Task: estimate the HSE06+SOC result for conduction electrons in cubic perovskite CsPbF3.
Answer: thermopower at 300 K for a doping level of 1e+18 cm⁻³ -371 μV/K, thermopower at 300 K for a doping level of 1e+19 cm⁻³ -184 μV/K and thermopower at 300 K for a doping level of 1e+20 cm⁻³ -56 μV/K

Q: What does r²SCAN+SOC give for mobile holes (h⁺) in orthorhombic CsAuS in Cmcm?
A: The thermopower at 300 K for a doping level of 1e+18 cm⁻³ is 534 μV/K, the thermopower at 300 K for a doping level of 1e+19 cm⁻³ is 338 μV/K, the thermopower at 300 K for a doping level of 1e+20 cm⁻³ is 160 μV/K and the thermopower at 300 K for a doping level of 1e+21 cm⁻³ is 62 μV/K.

Q: What does HSE06+SOC give for mobile holes (h⁺) in orthorhombic BaYAgTeSe2 in Cmcm?
A: The thermopower at 300 K for a doping level of 1e+18 cm⁻³ is 423 μV/K, the thermopower at 300 K for a doping level of 1e+19 cm⁻³ is 233 μV/K and the thermopower at 300 K for a doping level of 1e+20 cm⁻³ is 92 μV/K.

Task: estimate the HSE06+SOC result for mobile holes (h⁺) in rhombohedral KPd2O3 in R-3m.
Answer: thermopower at 300 K for a doping level of 1e+18 cm⁻³ 588 μV/K, thermopower at 300 K for a doping level of 1e+19 cm⁻³ 390 μV/K, thermopower at 300 K for a doping level of 1e+20 cm⁻³ 194 μV/K and thermopower at 300 K for a doping level of 1e+21 cm⁻³ 49 μV/K

Task: estimate the HSE06+SOC result for mobile holes (h⁺) in triclinic LuMoO4Cl in P-1.
Answer: thermopower at 300 K for a doping level of 1e+18 cm⁻³ 716 μV/K, thermopower at 300 K for a doping level of 1e+19 cm⁻³ 517 μV/K, thermopower at 300 K for a doping level of 1e+20 cm⁻³ 319 μV/K and thermopower at 300 K for a doping level of 1e+21 cm⁻³ 114 μV/K

Q: What does r²SCAN+SOC give for conduction electrons in cubic Ca3SiO in Pm-3m (remark: The undoped crystal's own electrons and holes change the coefficient by 10 μV/K or more up to 10¹⁸ per cm³ at 300 K, up to 10¹⁹ at 600 K and up to 10¹⁹ at 900 K, and the second set's often at heavier doping and lower temperature too. Those values, of which some even have their sign reversed, hang on the gap, and on giving electrons and holes the same relaxation time. r2SCAN usually makes a gap too narrow. HSE06 gives these bands a gap of 0.46 eV)?
A: The thermopower at 300 K for a doping level of 1e+18 cm⁻³ is -300 μV/K, the thermopower at 300 K for a doping level of 1e+19 cm⁻³ is -142 μV/K and the thermopower at 300 K for a doping level of 1e+20 cm⁻³ is -52 μV/K.

Task: estimate the HSE06+SOC result for mobile holes (h⁺) in monoclinic TiNb2O7 in Cm (remark: The holes are so heavy that they may hop rather than move in bands, which the calculation assumes).
Answer: thermopower at 300 K for a doping level of 1e+18 cm⁻³ 713 μV/K, thermopower at 300 K for a doping level of 1e+19 cm⁻³ 514 μV/K, thermopower at 300 K for a doping level of 1e+20 cm⁻³ 314 μV/K and thermopower at 300 K for a doping level of 1e+21 cm⁻³ 102 μV/K

Q: What does HSE06+SOC give for mobile holes (h⁺) in trigonal CaZn2N2 in P-3m1?
A: The thermopower at 300 K for a doping level of 1e+18 cm⁻³ is 526 μV/K, the thermopower at 300 K for a doping level of 1e+19 cm⁻³ is 330 μV/K, the thermopower at 300 K for a doping level of 1e+20 cm⁻³ is 149 μV/K and the thermopower at 300 K for a doping level of 1e+21 cm⁻³ is 60 μV/K.

Task: estimate the r²SCAN+SOC result for conduction electrons in tetragonal YAgCr2O8 in I-4 (remark: The undoped crystal's own electrons and holes change the coefficient by 10 μV/K or more up to 10¹⁸ per cm³ at 900 K, and the second set's often at heavier doping and lower temperature too. Those values hang on the gap, and on giving electrons and holes the same relaxation time. r2SCAN usually makes a gap too narrow. HSE06 gives these bands a gap of 2.37 eV).
Answer: thermopower at 300 K for a doping level of 1e+18 cm⁻³ -598 μV/K, thermopower at 300 K for a doping level of 1e+19 cm⁻³ -400 μV/K, thermopower at 300 K for a doping level of 1e+20 cm⁻³ -206 μV/K and thermopower at 300 K for a doping level of 1e+21 cm⁻³ -55 μV/K

Q: What does HSE06+SOC give for conduction electrons in rhombohedral KLaO2 in R-3m?
A: The thermopower at 300 K for a doping level of 1e+18 cm⁻³ is -562 μV/K, the thermopower at 300 K for a doping level of 1e+19 cm⁻³ is -365 μV/K, the thermopower at 300 K for a doping level of 1e+20 cm⁻³ is -178 μV/K and the thermopower at 300 K for a doping level of 1e+21 cm⁻³ is -52 μV/K.

Q: What does r²SCAN+SOC give for conduction electrons in monoclinic CaYCuTe3 in P2_1/m (remark: The undoped crystal's own electrons and holes change the coefficient by 10 μV/K or more up to 10¹⁸ per cm³ at 600 K and up to 10¹⁹ at 900 K, and the second set's often at heavier doping and lower temperature too. Those values hang on the gap, and on giving electrons and holes the same relaxation time. r2SCAN usually makes a gap too narrow. HSE06 gives these bands a gap of 0.92 eV)?
A: The thermopower at 300 K for a doping level of 1e+18 cm⁻³ is -454 μV/K, the thermopower at 300 K for a doping level of 1e+19 cm⁻³ is -258 μV/K and the thermopower at 300 K for a doping level of 1e+20 cm⁻³ is -78 μV/K.

Q: What does r²SCAN+SOC give for conduction electrons in tetragonal Sr2MgWO6 in I4/m?
A: The thermopower at 300 K for a doping level of 1e+18 cm⁻³ is -683 μV/K, the thermopower at 300 K for a doping level of 1e+19 cm⁻³ is -485 μV/K, the thermopower at 300 K for a doping level of 1e+20 cm⁻³ is -292 μV/K and the thermopower at 300 K for a doping level of 1e+21 cm⁻³ is -124 μV/K.

Task: estimate the HSE06+SOC result for mobile holes (h⁺) in orthorhombic Ce(SO4)2·4H2O in Fddd (remark: The holes are so heavy that they may hop rather than move in bands, which the calculation assumes).
Answer: thermopower at 300 K for a doping level of 1e+18 cm⁻³ 768 μV/K, thermopower at 300 K for a doping level of 1e+19 cm⁻³ 570 μV/K, thermopower at 300 K for a doping level of 1e+20 cm⁻³ 371 μV/K and thermopower at 300 K for a doping level of 1e+21 cm⁻³ 172 μV/K

Task: estimate the r²SCAN+SOC result for conduction electrons in monoclinic Cu2ZrTe2Se in C2/m (remark: The undoped crystal's own electrons and holes change the coefficient by 10 μV/K or more up to 10¹⁸ per cm³ at 300 K, up to 10¹⁹ at 600 K and up to 10²⁰ at 900 K, and the second set's often at heavier doping and lower temperature too. Those values, of which some even have their sign reversed, hang on the gap, and on giving electrons and holes the same relaxation time. r2SCAN usually makes a gap too narrow. HSE06 gives these bands a gap of 0.60 eV).
Answer: thermopower at 300 K for a doping level of 1e+18 cm⁻³ -445 μV/K, thermopower at 300 K for a doping level of 1e+19 cm⁻³ -326 μV/K, thermopower at 300 K for a doping level of 1e+20 cm⁻³ -142 μV/K and thermopower at 300 K for a doping level of 1e+21 cm⁻³ -15 μV/K

Task: estimate the HSE06+SOC result for mobile holes (h⁺) in monoclinic Nb2P4O15 in P2_1 (remark: The holes are so heavy that they may hop rather than move in bands, which the calculation assumes).
Answer: thermopower at 300 K for a doping level of 1e+18 cm⁻³ 756 μV/K, thermopower at 300 K for a doping level of 1e+19 cm⁻³ 557 μV/K, thermopower at 300 K for a doping level of 1e+20 cm⁻³ 358 μV/K and thermopower at 300 K for a doping level of 1e+21 cm⁻³ 153 μV/K

Q: What does r²SCAN+SOC give for electrons in BaZnCl4 in Pbcn?
A: The thermopower at 300 K for a doping level of 1e+18 cm⁻³ is -408 μV/K, the thermopower at 300 K for a doping level of 1e+19 cm⁻³ is -218 μV/K, the thermopower at 300 K for a doping level of 1e+20 cm⁻³ is -77 μV/K and the thermopower at 300 K for a doping level of 1e+21 cm⁻³ is -54 μV/K.